{"formula": "Hf5Cr", "sg": "P4/mmm", "xc": "DFT (PBEsol)", "remark": "another spin order may be lower", "total magnetic moment [μB per formula unit]": 1.13}
{"formula": "trigonal Al2EuSi2", "sg": "P-3m1, trigonal", "xc": "DFT-LDA", "net magnetic moment [μB per formula unit]": 6.97}
{"formula": "defect chalcopyrite cadmium indium telluride", "sg": "I-4, tetragonal", "xc": "rev-vdW-DF2", "total magnetic moment [μB per formula unit]": 0.00}
{"formula": "tetragonal PdNiBaAs2", "sg": "I4/mmm, tetragonal", "xc": "r2SCAN meta-GGA", "net moment per formula unit [μB]": 0.00}
{"formula": "monoclinic Ba2SiTe4", "sg": "P21/m, monoclinic", "xc": "r2SCAN meta-GGA", "net magnetic moment [μB per formula unit]": 0.00}
{"formula": "KPdSbO5", "sg": "C2/m", "xc": "r²SCAN+rVV10", "magnetic moment per formula unit [μB]": 0.00}
{"formula": "CrCo2Ge", "sg": "P4/mmm", "xc": "DFT (PBEsol)", "magnetic moment per formula unit [μB]": 4.00}
{"formula": "cubic AlNi16Co6Sc6", "sg": "Fm-3m, cubic", "xc": "r2SCAN meta-GGA", "magnetic moment per formula unit [μB]": 12.90}
{"formula": "monoclinic Cs2SiSe3", "sg": "C2/m, monoclinic", "xc": "DFT (PBE)", "total spin moment per formula unit [μB]": 0.00}
{"formula": "rhombohedral Sc2Na3F9", "sg": "R32, rhombohedral", "xc": "r2SCAN meta-GGA", "total magnetic moment [μB/formula unit]": 0.00}
{"formula": "orthorhombic Al2Mn", "sg": "Pnma, orthorhombic", "xc": "r2SCAN meta-GGA", "net magnetic moment [μB per formula unit]": 0.00}
{"formula": "cubic InPd2Ca", "sg": "Fm-3m, cubic", "xc": "DFT (PBEsol)", "total magnetic moment [μB per formula unit]": 0.00}
{"formula": "rock-salt SnP", "sg": "Fm-3m", "xc": "DFT (PBEsol)", "magnetic moment [μB per formula unit]": 0.00}
{"formula": "monoclinic MgAs2Se4", "sg": "C2/m, monoclinic", "xc": "r2SCAN meta-GGA", "magnetic moment [μB per formula unit]": 0.00}
{"formula": "triclinic V7NbAg7GdO8F32", "sg": "P1, triclinic", "xc": "r²SCANh", "remark": "the magnetic order is undecided", "total magnetization per formula unit [μB]": 9.00}
{"formula": "MnGa", "sg": "Pm-3m", "xc": "MS-PBEl", "remark": "another spin order may be lower", "magnetic moment [μB/formula unit]": 3.35}
{"formula": "hexagonal GaSc3N2", "sg": "P63/mmc, hexagonal", "xc": "r²SCAN+rVV10", "total spin moment per formula unit [μB]": 0.00}
{"formula": "ScCrO3", "sg": "R-3", "xc": "r²SCAN+U", "total spin moment per formula unit [μB]": 0.00}
{"formula": "monoclinic VNbO4", "sg": "P21/c, monoclinic", "xc": "r²SCAN+U", "total magnetization per formula unit [μB]": 2.00}
{"formula": "rhombohedral PdAgLiI6", "sg": "R3, rhombohedral", "xc": "r²SCAN+rVV10", "total magnetic moment per formula unit [μB]": 0.00}
{"formula": "orthorhombic VZrHf2O8", "sg": "Cmmm, orthorhombic", "xc": "PBEsol+U", "remark": "another spin order may be lower", "total magnetic moment [μB per formula unit]": 1.00}
{"formula": "tetragonal Ga2CoTe4", "sg": "P-42m, tetragonal", "xc": "DFT (PBE)", "magnetic moment per formula unit [μB]": 0.00}
{"formula": "orthorhombic Al2Hg2FeMn3", "sg": "Fmmm, orthorhombic", "xc": "AM05", "remark": "another spin order may be lower", "magnetic moment [μB per formula unit]": 10.70}
{"formula": "monoclinic Li2CrP2O8", "sg": "Cc, monoclinic", "xc": "r²SCAN+U", "total magnetic moment [μB per formula unit]": 2.00}